Calculated properties

With r2SCAN + spin-orbit coupling, we obtain for In2GeS4 (C2/m) a valence spin splitting of 0.00 meV, a valence spin splitting coefficient α of 0.00 eV Å, a conduction spin splitting of 0.00 meV and a conduction spin splitting coefficient α of 0.00 eV Å. With HSE06+D3, we obtain for BiN2F5 (No. 71) (-1.5% equibiaxial strain in (100)) a calculated smallest direct gap of 4.690 eV, an energy relative to the unstrained cell of 1.405 meV/atom and a mean in-plane stress, positive in tension of -0.259 GPa.